DFT results

According to r2SCAN+rVV10, a-Zn–In–Si–O (30.1 at.% Zn, 13.2 at.% In, 2.3 at.% Si and 54.4 at.% O) (remark: a learned potential made the glass) has a volumetric mass density of 5.860 g/cm^3, an E of 94.769 GPa, an average number of nearest neighbors per cation of 4.538, an average distance between bonded atoms of 2.030 Å and a ΔE_f of -1.699 eV/atom. According to r2SCAN+rVV10, Ga2 O1 Sr8 in #12 has a ρ_calc of 3.32 g/cm^3.